| crystal | space group | theory | result |
|---|---|---|---|
| MnNiZn | P4mm | GGA-PBE | unit cell volume 152.6 Å³; number of formula units Z 4 |
| intermetallic MnRuCoGa | #216 | r²SCAN | unit cell volume 199.2 Å³; number of formula units Z 4; volume per atom 12.45 Å³ |